[r2SCAN and r2SCAN+rVV10] AgMgGaSe3 (Cm) (remark: signs depend on the cell's orientation): ionic contribution to the clamped EO tensor element r11 = 0.77 pm/V, ionic contribution to the clamped EO tensor element r31 = -0.50 pm/V, ionic contribution to the clamped EO tensor element r53 = -0.46 pm/V, ionic contribution to the clamped EO tensor element r33 = 0.16 pm/V, ionic contribution to the clamped EO tensor element r51 = -0.01 pm/V, ionic contribution to the clamped EO tensor element r62 = 0.26 pm/V